Within r²SCAN, Na2PaTaO6 (P2_1/c) is found to have an electron self-trapping energy of 0.89 eV, an electron polaron level depth (E_CBM − ε_pol) of 1.77 eV and an electron self-trapping energy at a metal or metalloid site of 0.89 eV.